Simulation summary

BiSiSe3 (space group R-3), vacancy on the selenium sublattice, optimal growth conditions for forming the defect
functional: r2SCAN+rVV10 with HSE06 band edges
remark: further charges may be stable
formation energy with Fermi level in mid gap: 1.62 eV

MgLa2CoAg (space group P4/mmm)
functional: AM05
energy of formation: 0.0 eV per atom